DFT results

tetragonal Sc$_{2}$TiSnC in #123; r2SCAN; color coordinate L* 73; CIELAB red-green coordinate a* 2; CIELAB b* -2; CIELAB chroma 2